Calculated properties

With r2SCAN meta-GGA, we obtain for orthorhombic GeSi5 (Imm2, No. 44) (cell parameters taken from SnSi5) an avg. NN distance rNN of 2.422 Å and a mean bond length between the Ge site and its 4 nearest neighbours of 2.463 Å.
Calculations on the (100) surface of Mg4NiO5 (C2/m) (8.6 Å film) with r2SCAN meta-GGA yield an avg. NN distance rNN of 1.974 Å, a z_max − z_min of the slab's atomic positions of 7.488 Å and a minimum distance between any two atoms of 1.879 Å.
With r2SCAN meta-GGA, we obtain for the (110) surface of Mg5Hf3 (P4/mmm) (11.0 Å film) an avg. NN distance rNN of 3.084 Å, a z_max − z_min of the slab's atomic positions of 9.036 Å and a minimum distance between any two atoms of 2.960 Å.
Calculations on the (100) surface plane of monoclinic FePt3Ga (C2/c, No. 15) (6.5 Å thick film) with r2SCAN meta-GGA yield an avg. NN distance rNN of 2.527 Å, a z_max − z_min of the slab's atomic positions of 4.577 Å and a minimum distance between any two atoms of 2.491 Å.
With r2SCAN meta-GGA, we obtain for the (100) surface plane of orthorhombic YScGa (Pnma, No. 62) (7.6 Å thick film) an avg. NN distance rNN of 2.810 Å, a z_max − z_min of the slab's atomic positions of 6.401 Å and a minimum distance between any two atoms of 2.653 Å.
With HSE06 hybrid DFT, we obtain for tetragonal LiAg2TaSe4 (I-4, No. 82) (-4.5% [100] uniaxial strain, lateral dimensions fixed) an avg. NN distance rNN of 2.468 Å, a shortest Li nearest-neighbour distance of 2.497 Å and a maximum first-shell bond length around lithium of 2.498 Å.
Calculations on CsRbNiBr5 (Imm2) (on the lattice of CsRbNiCl5) with HSE06 hybrid DFT yield an avg. NN distance rNN of 2.674 Å and an average Br-site bond length (first coordination sphere) of 2.378 Å.
Calculations on tetragonal MnPd5As (P4/mmm, No. 123) (spiral magnetic structure, 120° turn angle) with DFT (PBEsol) yield an avg. NN distance rNN of 2.554 Å.
Calculations on orthorhombic La2PtNiZn4 (Amm2, No. 38) (cell parameters taken from La2PtAuZn4) with r2SCAN meta-GGA yield an avg. NN distance rNN of 2.619 Å and a mean bond length between the Ni site and its 9 nearest neighbours of 2.776 Å.
With r2SCAN meta-GGA, we obtain for orthorhombic CsRbNa2Ti2O6 (Amm2, No. 38) (+3.6% [100] uniaxial strain, lateral dimensions fixed) an avg. NN distance rNN of 2.139 Å, a shortest Cs nearest-neighbour distance of 2.969 Å and a maximum first-shell bond length around cesium of 3.765 Å.
With r2SCAN meta-GGA, we obtain for tetragonal LaTaSi (P4/nmm, No. 129) (cell parameters taken from LaZrSi) an avg. NN distance rNN of 2.904 Å and a mean bond length between the Ta site and its 8 nearest neighbours of 2.898 Å.
Calculations on the (010) surface plane of monoclinic Si3CSn2 (Cm, No. 8) (7.7 Å thick film) with r2SCAN meta-GGA yield an avg. NN distance rNN of 2.106 Å, a z_max − z_min of the slab's atomic positions of 6.368 Å and a minimum distance between any two atoms of 1.762 Å.